1. triclinic C₉H₆DyN₃O₇ (#2): r²SCAN+rVV10 (remark: 4f levels left out) area-normalized exfoliation energy 43.5 meV/Å^2, per-atom exfoliation energy 44 meV per atom, ionization potential (IP) of the isolated layer 5.66 eV, monolayer electron affinity χ 3.16 eV
2. Pt2SnO6 (C2/m): r²SCAN+rVV10 area-normalized exfoliation energy 27.4 meV/Å^2, per-atom exfoliation energy 78 meV per atom, exfoliation energy from a more stable stacking 28.1 meV/Å^2
3. hexagonal PdTe₃ (#186): r²SCAN+rVV10 area-normalized exfoliation energy 27.4 meV/Å^2, exfoliation energy per unit area without the van der Waals term 9.8 meV/Å^2
4. Hf3VTe8 (R-3m): r²SCAN+rVV10 area-normalized exfoliation energy 18.2 meV/Å^2, per-atom exfoliation energy 79 meV per atom, exfoliation energy from a more stable stacking 21.0 meV/Å^2, density of states D(EF) of the free-standing layer 0.45 per eV per atom, work function of the layer 5.26 eV
5. monoclinic BiGdI₆ (#5): r²SCAN+rVV10 area-normalized exfoliation energy 11.2 meV/Å^2, per-atom exfoliation energy 69 meV per atom, exfoliation energy from a more stable stacking 11.5 meV/Å^2
6. monoclinic Nb₅Cr₃Se₂₀ (#6): r²SCAN+rVV10 area-normalized exfoliation energy 25.65 meV/Å^2
7. rhombohedral Sb2Se3 (R-3m): r²SCAN+rVV10 area-normalized exfoliation energy 19.7 meV/Å^2
8. WSe2 (C2/m): r²SCAN+rVV10 area-normalized exfoliation energy 20.7 meV/Å^2, per-atom exfoliation energy 67 meV per atom, work function of the layer 5.21 eV, monolayer thickness between outermost atomic centers 3.75 Å, repeat distance per layer in the bulk 6.62 Å
9. orthorhombic HfTe₅ (hafnium pentatelluride) (#63): r²SCAN+rVV10 area-normalized exfoliation energy 16.7 meV/Å^2, exfoliation energy per unit area without the van der Waals term 3.6 meV/Å^2
10. rhombohedral Na₂TiCl₆ (sodium hexachlorotitanate) (#148): r²SCAN+rVV10 area-normalized exfoliation energy 10.9 meV/Å^2, per-atom exfoliation energy 47 meV per atom, ionization potential (IP) of the isolated layer 8.36 eV, monolayer electron affinity χ 5.64 eV, monolayer thickness between outermost atomic centers 2.74 Å